Simulation summary

| crystal | symmetry | functional | remark | result |
|---|---|---|---|---|
| La2Te2S | Cmc21 | DD-r2SCANH with spin-orbit coupling | - | theoretical band gap 2.0 eV |
| KMnF4 | #36 | r2SCAN+U | - | theoretical least direct gap 1.47 eV |
| Cu2SeS | #115 | PBEsol+Gutzwiller | - | mass enhancement by the Gutzwiller approximation 1.00; electronic heat capacity coefficient γ by the Gutzwiller approximation, per formula unit 5.8 mJ/(mol K²); root-mean-square local moment along one axis by the Gutzwiller approximation, on the most magnetic site 0.40 μB |
| AlB2N2P | #156 | PBEsol | - | lowest optical phonon at the zone centre (negative if imaginary) 162.1 cm⁻¹ |
| Hg3VO2F6 | #166 | r2SCAN+U+rVV10 | - | density 7.87 g/cm³; energy above competing phases -21 meV/atom |
| Pd2Al | #62 | a learned potential, quasi-harmonic to first order, on a structure that the potential relaxed and DFT didn't | - | mean linear thermal expansion at 300 K by a learned potential 10.7 10⁻⁶/K; mean linear thermal expansion from 300 to 1000 K by a learned potential 11.3 10⁻⁶/K; mean Grüneisen parameter at 300 K by a learned potential 2.07; thermal pressure coefficient at 300 K by a learned potential 5.64 MPa/K; thermal expansion along a at 300 K by a learned potential 12.0 10⁻⁶/K; thermal expansion along b at 300 K by a learned potential 9.6 10⁻⁶/K |
| TaVO4 | #12 | r2SCAN | - | density 7.41 g/cm³; cohesive energy 6.90 eV/atom |
| NaLi2P | #225 | PET-OMat-S (machine-learned potential) | without LO-TO splitting | highest zone-center phonon frequency 339 cm-1 |
| CsNbMoO6 | P41 | r2SCAN | - | least principal strain coefficient in a field along the polar axis -3.2 pC/N; largest coupling of a shear thickness vibration 5.2 %; largest transverse coefficient e31,f of a clamped film 0.88 C/m²; largest harvesting figure e31,f²/ε 2.0 GPa |
| Cs3KF4 | Pm-3m | PBE | - | volume 27 Å³/atom |
| Ba2Ca2Mn3O9 | #44 | r2SCAN | - | volume 13 Å³/atom |
| Bi2RuTiO6 | #148 | PBE | - | theoretical smallest direct gap 0.660 eV |